Within PET-MAD-S 1.6+D3(BJ) (machine-learned potential), LiCuZrS3 [Cmcm, orthorhombic] is found to have a unit-cell volume (24 atoms) of 426.5 Å³.

Within r²SCAN, CeBr3 [P6_3/m, hexagonal] is found to have a unit-cell volume (Z = 2) of 248.9 Å³.

Within r²SCAN+rVV10, BaMnSb2 [Imm2] is found to have a unit-cell volume (Z = 4) of 488.8 Å³.

SrRu2Ge2 [I4/mmm, tetragonal] was studied in HSE06, where its unit-cell volume equals 192.3 Å³, its number of formula units Z equals 2 and its volume per atom equals 19.23 Å³.

La2CuAl [Pmm2] was studied in mBEEF, where its unit-cell volume equals 98.29 Å³ and its number of atoms in the cell equals 4.

MgCd4SSe4 [Imm2, orthorhombic] was studied in PBEsol, where its unit-cell volume equals 540.7 Å³ and its number of formula units Z equals 2.

Cu2CdPbS2Se2 [C2, monoclinic] was studied in HISS+SOC, where its unit-cell volume (16 atoms) equals 373.8 Å³.

Within r²SCAN, SrCaCu4O4 [I-4m2, tetragonal] is found to have a unit-cell volume (20 atoms) of 277.2 Å³.

YPdPtAu [Pmmm, orthorhombic] was studied in r²SCAN, where its unit-cell volume (4 atoms) equals 71.20 Å³.

α-VO(SO4) [P4/n] was studied in r²SCAN+rVV10, where its unit-cell volume (14 atoms) equals 149.7 Å³.

Within vdW-DF3-opt2, CsLaP4O12 [P21] is found to have a unit-cell volume of 588.6 Å³ and a number of formula units Z of 2.

InNbO2 [R-3m, rhombohedral] was studied in PBE, where its unit-cell volume (hexagonal axes, 12 atoms) equals 186.3 Å³ and its volume per atom equals 15.52 Å³.

ZrTaN2 [P-6m2, hexagonal] was studied in SevenNet-0 (machine-learned potential), where its unit-cell volume (Z = 1) equals 54.10 Å³ and its volume per atom equals 13.52 Å³.

Rb2MgSiS4 [Fddd, orthorhombic] was studied in HSE06, where its unit-cell volume equals 1907 Å³ and its number of atoms in the cell equals 64.

Within WC, B5AsSb4 [R3m, rhombohedral] is found to have a unit-cell volume (hexagonal axes, Z = 3) of 522.8 Å³.

Within r²SCAN, Ca2TeO5 [P21/c] is found to have a unit-cell volume (32 atoms) of 419.8 Å³.